Calculated properties

Rb3Au3Sb2 in R-3m / DFT-r2SCAN / net magnetic moment: 0.00 μB per formula unit
MgY5Mn3Ni3 in Imm2 / HISS (remark: another spin order may be lower) / net magnetic moment: 14.02 μB per formula unit
ZrIrAs in Pnma / DFT-r2SCAN / net magnetic moment: 0.00 μB per formula unit
RbMoBr4 in P21/c / DFT-r2SCAN / net magnetic moment: 0.00 μB per formula unit
calcite-type scandium orthoborate in R-3c / DFT-r2SCAN / net magnetic moment: 0.00 μB per formula unit
Sc12MgCo5 in Immm / DFT-r2SCAN (remark: the magnetic order is undecided) / net magnetic moment: 0.00 μB per formula unit
Mg2VO4 in Fd-3m / DFT-PBEsol (remark: other calculations of this phase find no net moment) / net magnetic moment: 1.00 μB per formula unit
Os2B in P63/mmc / DFT-PBEsol / net magnetic moment: 0.00 μB per formula unit
Y6RuBr10 in P-1 / r2SCAN+rVV10 / net magnetic moment: 0.00 μB per formula unit
FeCoNi in Imm2 / DFT-PBEsol / net magnetic moment: 4.74 μB per formula unit
ZnNi5 in P6/mmm / MS-B86bl (remark: another spin order may be lower) / net magnetic moment: 2.73 μB per formula unit
ScVH4 in I41/amd / DFT-r2SCAN / net magnetic moment: 1.81 μB per formula unit
CrBiSe2 in R-3m / DFT-r2SCAN / net magnetic moment: 0.00 μB per formula unit
Ru4Al3B2 in P4/mmm / DFT-r2SCAN / net magnetic moment: 0.00 μB per formula unit
Ag2CuFeO4 in P2/m / r2SCAN+U / net magnetic moment: 0.00 μB per formula unit
Nb2MoO8 in Cm / r2SCAN+rVV10 / net magnetic moment: 0.00 μB per formula unit
RbTlCa6Nb16O32 in P1 / DFT-r2SCAN / net magnetic moment: 0.00 μB per formula unit
Sr2RuPbO6 in I4/m / DFT (LDA) (remark: another spin order may be lower) / net magnetic moment: 2.18 μB per formula unit
Ba3PbO5 in P4/mmm / r2SCANh / net magnetic moment: 0.00 μB per formula unit
MoO3 (molybdic oxide) in Pbcm / r2SCAN+U / net magnetic moment: 0.00 μB per formula unit
Ta2Os3IrZn2 in P4/mmm / DFT-r2SCAN / net magnetic moment: 0.00 μB per formula unit
ZrMo2O8 in C2/m / vdW-DF-cx / net magnetic moment: 0.00 μB per formula unit
Co8GaB15O32 in P1 / r2SCAN+U / net magnetic moment: 0.00 μB per formula unit
1T-PdS2 in P-3m1 / DFT-r2SCAN / net magnetic moment: 0.00 μB per formula unit